DFT results

Crystal	Case	Theory	Remark	Result
tetragonal yttrium oxide fluoride	electron carriers	HSE06 + SOC	-	thermopower at 300 K for a doping level of 1e+18 cm⁻³ -416 μV K⁻¹; thermopower at 300 K for a doping level of 1e+19 cm⁻³ -224 μV K⁻¹; thermopower at 300 K for a doping level of 1e+20 cm⁻³ -74 μV K⁻¹
beta-BaZr(PO4)2	hole carriers	r²SCAN + SOC	The holes are so heavy that they may hop rather than move in bands, which the calculation assumes	thermopower at 300 K for a doping level of 1e+18 cm⁻³ 823 μV K⁻¹; thermopower at 300 K for a doping level of 1e+19 cm⁻³ 624 μV K⁻¹; thermopower at 300 K for a doping level of 1e+20 cm⁻³ 426 μV K⁻¹; thermopower at 300 K for a doping level of 1e+21 cm⁻³ 227 μV K⁻¹